DFT (r2SCAN) gives triclinic BaIrO$_{4}$ (space group P$\bar{1}$) a Curie Weiss temperature of 9.7 K.

DFT (r2SCAN) gives tetragonal SrMnGe (space group P4/nmm) a Curie Weiss temperature of -1440 K.

DFT (r2SCAN) predicts that Ra2AcOsO6 (space group Fm-3m) has a Curie Weiss temperature of -260 K.

r²SCAN+U predicts that monoclinic Co$_{4}$InO$_{8}$ (space group Cm) has a Curie Weiss temperature of 12 K.

r²SCAN+U predicts that ZnGaCrO4 (space group Imma) has a Curie Weiss temperature of -59 K.

r²SCAN+U+rVV10 gives tetragonal KLiMnI$_{4}$ (space group I$\bar{4}$) a Curie Weiss temperature of -6.0 K.

DFT (r2SCAN) predicts that V2RhPt5 (space group Amm2) has a Curie Weiss temperature of 219 K.

r²SCAN+U gives monoclinic V$_{2}$OF$_{4}$ (space group C2/c) a Curie Weiss temperature of 725 K.

DFT (r2SCAN) gives Rb3In3RuO8 (space group R-3m) a Curie Weiss temperature of -1.9 K.

r²SCAN+U gives ahlfeldite (NiSeO$_{3}$·2H$_{2}$O) a Curie Weiss temperature of -15 K.

DFT (r2SCAN) predicts that MgMnSe2 (space group R3m) has a Curie Weiss temperature of -394 K.

DFT (r2SCAN) predicts that triclinic Gd$_{3}$TaO$_{7}$ (space group P$\bar{1}$) has a Curie Weiss temperature of -19 K.

DFT (r2SCAN) gives AgPtTeO6 (space group C2/c) a Curie Weiss temperature of -49 K.

DFT (r2SCAN) gives monoclinic FeMo$_{2}$S$_{4}$ (space group C2/c) a Curie Weiss temperature of -295 K.

DFT (r2SCAN) predicts that cubic Nb$_{6}$FeIn (space group Pm$\bar{3}$) has a Curie Weiss temperature of -435 K, a magnon bandwidth of 75 meV and a fastest magnon speed of 34 km/s.

DFT (r2SCAN) predicts that triclinic Gd$_{2}$ZnPo$_{2}$O$_{6}$(SO$_{4}$)$_{2}$ (space group P$\bar{1}$) has a Curie Weiss temperature of -1.6 K.